ordered Hg0.5Zn0.5S0.5Te0.5 (space group No. 160) / DFT (r2SCAN) / unit cell volume (hexagonal axes) 326.5 Å³ / number of atoms in the cell 12 / volume per atom 27.20 Å³
La2CoCuO6 (space group R-3) / DFT (PBEsol) / unit cell volume (hexagonal axes, 30 atoms) 335.7 Å³
ScNbFe2 (space group No. 123) / DFT (r2SCAN) / volume of the conventional unit cell 59.60 Å³ / number of atoms in the cell 4 / volume per atom 14.90 Å³
Sc4RhGa3 (space group No. 25) / DFT (r2SCAN) / volume of the conventional unit cell 152.1 Å³ / number of formula units Z 1
B19 TiPd (space group No. 51) / hybrid DFT (HSE06) / cell volume V (Z = 2) 62.12 Å³
CdHg2Se3 (space group Cmc21) / PET-OMAD-S+D3(BJ) (machine-learned potential) / cell volume V (24 atoms) 663.6 Å³
TaTiIr6 (space group No. 187) / MACE-MPA-0 (machine-learned potential) / unit cell volume 118.3 Å³ / number of formula units Z 1
Ba2ScSn2 (space group No. 65) / DFT (r2SCAN) / volume of the conventional unit cell (20 atoms) 733.0 Å³
PdAu2Zn6 (space group No. 71) / DFT (r2SCAN) / cell volume V (18 atoms) 291.4 Å³
Ga2SeS (space group No. 12) / r²SCAN+D3(BJ) / unit cell volume 369.0 Å³ / number of formula units Z 4 / volume per atom 23.06 Å³
PbZrO3 (space group No. 14) / r²SCAN+rVV10 / cell volume (20 atoms) 295.6 Å³ / volume per atom 14.78 Å³
CrMoB8 (space group C2/m) / PET-OMat-S (machine-learned potential) / unit cell volume (20 atoms) 160.4 Å³